Computed values

When Ti10CoSnSb4 (I422) is calculated with r2SCAN (remark: metallic, and in good metals electrons carry most of the heat), the ratio of bulk modulus to shear modulus is 1.86, the longitudinal wave speed cL is 5.71 km s⁻¹, the transverse speed of sound is 3.20 km s⁻¹, the Debye velocity is 3.56 km s⁻¹, the characteristic Debye temperature Θ is 405 K and the amorphous limit of the lattice thermal conductivity is 0.99 W/m-K.

Measurements on BaZrO3 (cubic, Pm-3m) find a density of 6.26 g/cm³ (theoretical density). We ran PBEsol on rhombohedral barium zirconium oxide (BaZrO3) (R-3c, #167) and found that its density is 6.300 g/cm^3, its mean nearest-neighbour distance is 2.236 Å, its a is 5.912 Å, its c-axis length is 14.45 Å and its mean bond length at the Zr site for 6-fold coordination is 2.094 Å.

When rhombohedral BiAlO3 (R-3, #148) (at 600 K) is calculated with r²SCAN+rVV10, the cubic anharmonic force as a percentage of the harmonic force at classical thermal displacements is 19, the % of heat-carrying phonon scattering from 4ph processes is 4 and the Wigner coherence term as a percentage of total κL is 6.

We ran r2SCAN on monoclinic Ag2Mn2AlS6 (C2/m, #12) (remark: metallic, and in good metals electrons carry most of the heat) and found that its ratio of bulk modulus to shear modulus is 2.71, its longitudinal wave speed cL is 4.49 km s⁻¹, its transverse speed of sound is 2.23 km s⁻¹, its Debye velocity is 2.50 km s⁻¹, its characteristic Debye temperature Θ is 282 K and its amorphous limit of the lattice thermal conductivity is 0.71 W/m-K.

We ran r2SCAN on tetragonal Ba2SrB18 (P4/mmm, #123) and found that its mean Bader basin volume V_Bader of Ba is 21.8 Å³, its mean Bader basin volume V_Bader of Sr is 17.0 Å³ and its mean Bader basin volume V_Bader of B is 9.4 Å³.

When antisite S on the As sublattice (S(As)) in tetragonal InAsS4 (I-4, #82) is calculated with r²SCAN+rVV10 with HSE06 band edges, the emission linewidth at 300 K for hole capture by the -1 charge state is 0.38 eV.

We ran r²SCAN+rVV10 on melt-quenched amorphous Sn-Zn-Ge-Si-O (cation ratio Sn:Zn:Ge:Si = 45:23:21:11) (remark: a learned potential made the glass) and found that its harmonic phonon specific heat at 500 K is 0.525 J g⁻¹ K⁻¹ and its harmonic phonon specific heat at 600 K is 0.545 J g⁻¹ K⁻¹.

When a cubic YSe(100)/cubic InP(100) Schottky contact, fit 2 is calculated with r²SCAN+rVV10 with HSE06 band edges (remark: this method failed a lab check: a barrier's change between two metals on one substrate), the Schottky barrier Φn is 0.933 eV and the Schottky barrier Φp is 0.449 eV.